tetragonal silver tin diselenide (AgSnSe2) (space group I4_1/amd, no. 141), spin-orbit: if heavy by Eliashberg theory (on r2SCAN's linear response, with PBEsol's spin-orbit correction) -> coherence length ξ of the defect-free superconductor from r2SCAN, with any correction for spin-orbit interaction 304 nm, spread of the SC gap Δ(k) over the FS (r2SCAN, incl. any SOC correction) 80 %, λ_ep⟨(ħω)²⟩ in r²SCAN, including any correction for spin–orbit coupling 84 meV²